{"compound": "SrRh2O4", "space_group": "Pnma", "method": "DFT-r2SCAN", "computed least direct gap [eV]": 0.96}
{"compound": "BiNi2Se3", "space_group": "P-3m1", "method": "DFT-HSE06", "computed band gap [eV]": 0.00}